First-principles data

Q: What does DFT (r2SCAN) give for Ta2Pt2GaAl (Pm, no. 6)?
A: The Pt–Al nearest-neighbor distance is 2.59 Å, the Ta–Pt nearest-neighbor distance is 2.60 Å and the Pt–Ga nearest-neighbor distance is 2.61 Å.

Q: What does r2SCAN+rVV10 give for C17H17BrClNO3 (P-1)?
A: The C–Cl nearest-neighbor distance is 1.75 Å and the C–Br nearest-neighbor distance is 1.90 Å.

Q: What does DFT (r2SCAN) give for ZrNiGa5 (P4/mmm, no. 123)?
A: The Ni–Ga nearest-neighbor distance is 2.44 Å, the distance between nearest gallium atoms is 2.59 Å and the Zr–Ga nearest-neighbor distance is 2.87 Å.

Task: estimate the DFT (r2SCAN) result for MnIr3 (P6_3/mmc, no. 194).
Answer: Mn–Ir nearest-neighbor distance 2.67 Å